First-principles data

DFT-r2SCAN predicts that NpAsTe in P21/m has a volume of the conventional unit cell (Z = 2) of 160.2 Å³.

PW91 gives h-BN-type MgO a volume of the conventional unit cell (Z = 2) of 46.37 Å³.

DFT-r2SCAN predicts that monoclinic Ba3Ru2P4 in C2/c, No. 15 has a volume of the conventional unit cell of 935.3 Å³ and a number of formula units Z of 4.

DFT-PBE predicts that cubic PbI2 in Pa-3, No. 205 has a volume of the conventional unit cell of 518.4 Å³ and a number of atoms in the cell of 12.

DFT-PBEsol predicts that monoclinic RbTlIn2Cl4 in P2/m, No. 10 has a volume of the conventional unit cell (8 atoms) of 257.0 Å³.

MS0 gives β-NaFeO2-type MgSiN2 a volume of the conventional unit cell (Z = 4) of 169.2 Å³ and a volume per atom of 10.58 Å³.

mBEEF predicts that LiLuSTe in P3m1 has a volume of the conventional unit cell of 100.3 Å³ and a number of atoms in the cell of 4.

DFT-r2SCAN gives orthorhombic LaRhN3 in Cmmm, No. 65 a volume of the conventional unit cell of 280.6 Å³, a number of formula units Z of 4 and a volume per atom of 14.03 Å³.

DFT (LDA) predicts that orthorhombic AgLiS in Cmcm, No. 63 has a volume of the conventional unit cell (12 atoms) of 204.8 Å³ and a volume per atom of 17.07 Å³.

DFT-PBEsol predicts that orthorhombic USSe in Pnma, No. 62 has a volume of the conventional unit cell of 244.9 Å³ and a number of formula units Z of 4.

r2SCAN+D3(BJ) predicts that triclinic C10H6Cl2N2O4 in P-1, No. 2 has a volume of the conventional unit cell (24 atoms) of 275.8 Å³.

DFT-r2SCAN gives trigonal AuBe2N in P-3m1, No. 164 a volume of the conventional unit cell (Z = 2) of 83.92 Å³.